{"formula": "tetragonal LaRhAuSi2", "sg": "I-4m2", "xc": "r2SCAN", "σ_abs/V for a small spherical nanoparticle in water at λ = 400–700 nm [μm²/μm³]": 21, "σ_abs/V for a small spherical nanoparticle in water at λ = 700–1350 nm [μm²/μm³]": 7.4}
{"formula": "La2Pt3P", "sg": "Fmmm", "xc": "r2SCAN", "remark": "metallic, and in good metals electrons carry most of the heat", "Pugh's ductility index (B/G)": 3.93, "speed of sound (longitudinal) [km/s]": 3.78, "transverse elastic wave velocity vt [km/s]": 1.65, "average sound velocity [km/s]": 1.86, "Debye temperature TD [K]": 198, "glass limit of κ_lat [W/(m K)]": 0.50}
{"formula": "monoclinic Sn2P2S6", "sg": "Pc", "case": "electrons in the conduction band", "xc": "HSE06+SOC", "largest ratio of power factor to scattering time at 300 K [×10¹⁰ W/(m K² s)]": 8.2, "largest ratio of power factor to scattering time at 600 K [×10¹⁰ W/(m K² s)]": 17, "largest ratio of power factor to scattering time at 900 K [×10¹⁰ W/(m K² s)]": 23}
{"formula": "monoclinic Rb3Ce2TbS6", "sg": "C2/m", "xc": "r2SCAN+rVV10", "site-projected moment m(Ce), neglecting Tb-4f moments [Bohr magnetons]": 0.99}